MgZr2Sn (space group P4/mmm) by r2SCAN => real part of the relative permittivity at 633 nm 2.2, Im(ε) at 633 nm 15